First-principles data

crystal  space group  method  remark  result
BaF6Li2Pb  Fm-3m, #225  r2SCAN meta-GGA  -  magnetic moment 0.00 μB per formula unit
MoO4Rb3  Pmn21, #31  r²SCAN+U+rVV10  -  net magnetic moment 0.00 μB/formula unit
manganese(II) selenite  P21/c, #14  r²SCAN+U  -  net moment per formula unit 0.00 μB
CrMn3Pt12  Im-3m, #229  r2SCAN meta-GGA  another spin order may be lower  net magnetisation per formula unit 17.00 Bohr magnetons
Cu3KTe2  C2/m, #12  r²SCAN+rVV10  -  magnetic moment 0.00 μB per formula unit
Sr3LaAlNb4SiO14  P21  SCAN  -  total magnetization 0.00 μB per formula unit
Au4In3Sn5  P-4m2, #115  r2SCAN meta-GGA  -  total spin moment 0.00 μB/formula unit
gallium(III) fluoride  P6322, #182  r²SCAN+rVV10  -  net magnetisation per formula unit 0.00 Bohr magnetons
Cl6CsUV  P312, #149  r²SCAN+U+rVV10  -  magnetic moment 0.00 μB per formula unit
K3Ag2NpCl9  P-3m1  r²SCAN+U  -  magnetic moment 0.00 μB/formula unit
Ga3InO6  R3, #146  r2SCAN meta-GGA  -  net moment 0.00 μB/formula unit
CoNa3Ni2O6  C2/m, #12  r²SCAN+U  -  net magnetic moment 0.00 μB per formula unit
La2PdIrO6  Pbca  r2SCAN meta-GGA  -  total spin moment 0.00 μB per formula unit
Co4FeMn3  Im-3m, #229  SCAN+rVV10  another spin order may be lower  magnetic moment per formula unit 17.39 μB
HgMo3Se6  C2/m, #12  r²SCAN+rVV10  -  total magnetic moment 0.00 μB/formula unit
Co2Ga3Mn  P4/mmm, #123  HLE17  other calculations of this phase find no net moment  magnetic moment per formula unit 4.26 μB
IrTa3W2  P-3m1, #164  r2SCAN meta-GGA  -  total magnetization 0.00 μB per formula unit
FeO3Rb  Pnma, #62  r²SCAN+U  -  net moment 0.00 μB/formula unit
diiron trioxide  Cm, #8  r2SCAN meta-GGA  -  magnetic moment per formula unit 0.00 μB
Ge2HgMnO12Te2  P-3, #147  r²SCAN+U  -  total magnetic moment 0.00 μB/formula unit
CoNi2Sr  R-3m, #166  PBEsol+SOC  other calculations of this phase find no net moment  net moment 2.13 μB/formula unit
ZrO2  Pca21  SCAN  -  total spin moment per formula unit 0.00 μB
Ac3Se4  I-43d, #220  r2SCAN meta-GGA  -  magnetic moment per formula unit 0.00 μB
Fe4K13O17  P1, #1  r²SCAN+U  the magnetic order is undecided  magnetic moment per formula unit 5.00 μB
As2Mn2Sr  P-3m1, #164  DFT (PBE)  in its own antiferromagnetic order  magnetic moment per formula unit 0.00 μB
AlO6Sb2Ti  Pmm2, #25  WC  another spin order may be lower  magnetic moment per formula unit 0.66 μB
CdCu2SSe3Si  Cm, #8  r²SCAN+rVV10  -  magnetic moment 0.00 μB/formula unit
AlCrV  I4mm, #107  r2SCAN meta-GGA  -  total magnetization 0.00 μB per formula unit
VCdI4  C2/m  HSE06+D3(BJ)  other calculations of this phase find no net moment  total magnetic moment per formula unit 3.0 μB
Hf2Mg3S8Ta2  Cm, #8  DFT (PBEsol)  -  total magnetization 0.00 μB per formula unit
AcSi2  P42/mmc, #131  r²SCAN+rVV10  -  total spin moment 0.00 μB per formula unit
NbInSn  Fdd2  r2SCAN meta-GGA  -  net magnetic moment 0.00 μB per formula unit